rhombohedral NpIn2TlBr6 [R3, rhombohedral] was studied in r2SCAN+rVV10, where its c-axis hole mass mh,c equals 20 m_e. monoclinic Zn2CdLiF8 [C2/m, monoclinic] was studied in r²SCAN, where its 4d-projected local density of states at the Fermi level per eV per cadmium atom equals 0.18, its 3d-projected local density of states at the Fermi level per eV per zinc atom equals 0.57 and its 2p-projected local density of states at the Fermi level per eV per fluorine atom equals 0.35.